Calculated properties

Task: estimate the r2SCAN meta-GGA result for Pd6CrMg(0 0 1) surface (P4/mmm) (outermost layer MgPd, subsurface 2 Pd).
Answer: workfunction 4.3 eV